Simulation summary

When Sr2FeTaO6 in P4/mmm (+3% biaxial strain in the (001) plane, other dimensions held) is calculated with PET-OMat-S (machine-learned potential), the energy relative to the unstrained cell is 26.85 meV/atom and the mean in-plane stress, positive in tension is 10.21 GPa. When electron transport in inverse spinel magnesium indium oxide in Imma is calculated with HSE06+SOC, the Seebeck coefficient at 600 K (doping 1e+18 per cm³) is -411 μV/K, the Seebeck coefficient at 600 K (doping 1e+19 per cm³) is -220 μV/K and the Seebeck coefficient at 600 K (doping 1e+20 per cm³) is -74 μV/K. When MgZnO₂ in R3̄m (temperature: 300, grain: 20) is calculated with r2SCAN, the lattice thermal conductivity along c at 300 K by the Boltzmann equation in r2SCAN is 10.03 W/(m K). When the (110) surface of ZnBeTe₂ in I4̄2d (atoms: as cut) is calculated with HSE06, as a correction to r²SCAN+rVV10, the surface ionisation energy by HSE06 is 5.21 eV and the surface electron affinity by HSE06 is 2.53 eV. We ran HSE06 on RbErSnTe₃ in P2₁/m (remark: 4f levels left out) and found that its calculated band gap is 1.3 eV. We ran PBEsol on CdInAlSe₃Te in P1 (+3.6% axial strain along [100] at fixed cross-section) (remark: doubtful) and found that its mean electronic relative permittivity is 7.679 and its long-wavelength refractive index (mean over directions) is 2.771. We ran r2SCAN on La2Pd4SnP3 in P-4m2 and found that its field gradient Vzz (La) is -4.82 ×10²¹ V/m², its field gradient's asymmetry (La) is 0.85, its quadrupole coupling size (La) is 24.0 MHz, its highest NQR line (La) is 4.75 MHz, its field gradient Vzz (Sn) is -23.6 ×10²¹ V/m² and its field gradient's asymmetry (Sn) is 0.00. When Cs3Ca2PbF9 in P-3m1 is calculated with r²SCAN shifted to the HSE06 gap, the onset of direct absorption at 1 per μm is 6.74 eV, the calculated onset above band gap is 0.10 eV, the onset of direct absorption at 10 per μm is 6.86 eV, the direct absorption at 589 nm is 0.00 per μm and the efficiency of an ideal solar cell 0.5 μm thick by direct absorption is 0.0 %.